DFT results

formula, space group, theory, result
RbHgF3, Pm-3m, GGA-PBE, cell volume V 98.98 Å³; number of atoms in the cell 5
orthorhombic scandium bismuth oxide ScBiO3, Pnma, HSE06, cell volume V 260.1 Å³; number of atoms in the cell 20
K2AgNiF6, Fm-3m, GGA-PBE, cell volume V (Z = 4) 605.1 Å³
triclinic NiLi3B3O7, P-1, PBE+U, cell volume V (Z = 2) 268.8 Å³